With PET-MAD-S 1.6 (machine-learned potential), we obtain for AlB2-type tungsten diboride a cell volume V of 26.21 Å³ and a number of atoms in the cell of 3. Calculations on Ti6CuRhPt4 in I4/mmm with PET-OMAD-S (machine-learned potential) yield a cell volume V of 351.7 Å³ and a number of formula units Z of 2. Calculations on Ba6AsP2S in P2_1/c with r2SCAN+rVV10 yield a cell volume V (20 atoms) of 765.6 Å³. Calculations on TaNb2C3 in P-3m1 with MACE-MPA-0 (machine-learned potential) yield a cell volume V (6 atoms) of 68.13 Å³. With GGA-PBEsol, we obtain for Zr2VWMn4 in R-3m a cell volume V (hexagonal axes, 24 atoms) of 329.1 Å³. With r²SCAN, we obtain for CsAgH2 in P4/mmm a cell volume V of 96.84 Å³, a number of formula units Z of 1 and a volume per atom of 24.21 Å³. With r²SCAN, we obtain for caesium hexafluoroarsenate (CsAsF6) in R-3 a cell volume V (hexagonal axes) of 406.8 Å³, a number of atoms in the cell of 24 and a volume per atom of 16.95 Å³. Calculations on Al4NPAs2 in R3m with GGA-PBE yield a cell volume V (hexagonal axes) of 465.3 Å³ and a number of formula units Z of 3. Calculations on La2CuZn4Al3 in P-4m2 with r²SCAN yield a cell volume V of 195.7 Å³, a number of formula units Z of 1 and a volume per atom of 19.57 Å³. Calculations on aluminium oxyfluoride (AlOF) in Pnma with r²SCAN yield a cell volume V of 370.4 Å³, a number of formula units Z of 12 and a volume per atom of 10.29 Å³. Calculations on Rb3K3OTe2 in Fmm2 with GGA-PBEsol yield a cell volume V of 1249 Å³ and a number of atoms in the cell of 36. With PET-OMAD-S (machine-learned potential), we obtain for GaAl3SbAs3 in P3m1 a cell volume V (8 atoms) of 194.7 Å³ and a volume per atom of 24.34 Å³. Calculations on K2Na2MgZn3P4 in Fmm2 with DFT-LDA yield a cell volume V (48 atoms) of 967.8 Å³ and a volume per atom of 20.16 Å³. With r²SCAN, we obtain for ZrAuIn in P63mc a cell volume V of 126.4 Å³ and a number of atoms in the cell of 6. With GGA-PBEsol, we obtain for beta-tin elemental silicon in I4_1/amd a cell volume V (4 atoms) of 60.11 Å³. With DFT-LDA, we obtain for rock-salt NaF in Fm-3m a cell volume V (Z = 4) of 92.53 Å³ and a volume per atom of 11.57 Å³.